TiOBr, Pt substituting for Ti in a sheet, 12.5% Pt by PBEsol (remark: doubtful: the average over energy may be far from the value at the Fermi level itself, and can even change the other way) → D(E) averaged from about 0.4 eV below to about 0.4 eV above E_F 0.456 states/eV per atom
Li2GaPTe (space group P4/mmm) by r2SCAN+D3(BJ) → D(E) averaged from about 0.4 eV below to about 0.4 eV above E_F 0.213 states/eV per atom